r2SCAN+DMFT at 600 K with a fixed double counting gives Mn2CuHg in Fm-3m, No. 225 (double counting: fixed, bands: r2scan, kelvin: 600) a magnetic-ion contribution to the states at the poorer edge of the DMFT gap (0 if there is no gap or a wide band sets it) of 0.00 % and a DMFT average long-lived local moment per Mn atom of 3.60 Bohr magnetons. r2SCAN+rVV10 predicts that Cs2ReI4Cl2 in C2/m has a main component Vzz of the EFG tensor at Cs of -0.49 ×10²¹ V/m², a Cs-site field-gradient asymmetry parameter of 0.58, a Cs quadrupolar coupling constant CQ (absolute value) of 0.041 MHz, a highest Cs NQR frequency of 0.008 MHz, a main component Vzz of the EFG tensor at Re of -13.2 ×10²¹ V/m² and a Re-site field-gradient asymmetry parameter of 0.02.